Simulation summary

1. β-MnO2 (space group P42/mnm), start: r²SCAN: G0W0 from r2SCAN spin splitting of the conduction band edge (r2SCAN+G0W0) 0.00 eV, valence band edge spin splitting (G0W0 on r2SCAN) 0.00 eV
2. CuCrF6 (space group R-3), start: r²SCAN: G0W0 from r2SCAN spin splitting of the conduction band edge (r2SCAN+G0W0) 2.83 eV, valence band edge spin splitting (G0W0 on r2SCAN) 1.86 eV